With HSE06, we obtain for the Hᵢ defect in a-SiO₂ (averaged over sites) (remark: this method missed its lab check; a learned potential made the glass; HSE06 spreads holes too much in silica; only 5 of 12 sites gave a value) an ε_vert(0→-1) − E_VBM of 7.30 eV and an E_CBM − ε_vert(0→-1) of 0.18 eV.
Calculations on the Cr(Si) defect in a-Al₂SiO₅ (averaged over sites) with HSE06 (remark: this method missed its lab check; a learned potential made the glass; HSE06 spreads holes too much in silica; only 3 of 6 sites gave a value) yield an ε_vert(+2→+1) − E_VBM of 1.30 eV and an E_CBM − ε_vert(+2→+1) of 4.37 eV.
With HSE06, we obtain for the P(O) defect in a-GeO₂ (averaged over sites) (remark: this method missed its lab check; a learned potential made the glass; only 2 of 6 sites gave a value) an ε_vert(+1→0) − E_VBM of 5.12 eV and an E_CBM − ε_vert(+1→0) of 0.16 eV.
Calculations on the Sn(Si) defect in a-La₂Si₂O₇ (averaged over sites) with HSE06 (remark: this method missed its lab check; a learned potential made the glass) yield an ε_vert(0→-1) − E_VBM of 5.76 eV, an E_CBM − ε_vert(0→-1) of 0.09 eV, an ε_vert(-1→0) − E_VBM of 1.70 eV, an E_CBM − ε_vert(-1→0) of 4.13 eV, an ε_vert(-1→-2) − E_VBM of 4.74 eV and an E_CBM − ε_vert(-1→-2) of 1.09 eV.